formula, space group, functional, remark, result
Na23Tb3Mn10O36, P1, r2SCAN+U, -, unit cell volume (Z = 1) 782.6 Å³
NiCoMn2O6, R3, r2SCAN+U, -, "cell volume V (hexagonal axes, 30 atoms) 287.4 Å³"
NaHgN3O6, R3, PBEsol, -, volume of the conventional unit cell (hexagonal axes) 486.6 Å³; number of atoms in the cell 33
Sr3Cr4O7, I4/mmm, r2SCAN+U, -, unit-cell volume 391.2 Å³; number of formula units Z 2; volume per atom 13.97 Å³
KCu5S3, P2/m, r2SCAN+rVV10, -, volume of the conventional unit cell 308.3 Å³; number of formula units Z 2
RbAuO, I4/mmm, PBEsol, -, volume of the unit cell (Z = 8) 565.1 Å³
Ge2Sb2O5, P-3m1, rVV10, -, conventional cell volume (9 atoms) 137.0 Å³; volume per atom 15.23 Å³
Ti4Mo2AlSn, R-3m, SevenNet-l3i5 (machine-learned potential), -, conventional cell volume (hexagonal axes) 392.2 Å³; number of formula units Z 3
Ag2GaScS4, I-4, PET-OMAD-S (machine-learned potential), -, unit-cell volume (16 atoms) 353.2 Å³; volume per atom 22.08 Å³
Sr2PtZn, R3m, PET-MAD-S 1.6 (machine-learned potential), -, "unit cell volume (hexagonal axes, 12 atoms) 399.9 Å³; volume per atom 33.33 Å³"
LuZn2, P6/mmm, r2SCAN+SOC, -, unit-cell volume 55.62 Å³; number of formula units Z 1
ZnAsS3, C2/m, r2SCAN+D3(BJ), -, cell volume (20 atoms) 413.2 Å³
YCr2CoC, P4/mmm, PBEsol, -, cell volume V (Z = 1) 62.62 Å³; volume per atom 12.52 Å³
BaAu2Sn2, I4/mmm, r²SCAN, -, cell volume (Z = 2) 265.0 Å³
ScMnGe, Pnma, MACE-MPA-0 (machine-learned potential), not the ground state, unit-cell volume 200.9 Å³; number of atoms in the cell 12
Mg2PbO4, Fd-3m, LDA, -, volume of the unit cell 647.7 Å³; number of formula units Z 8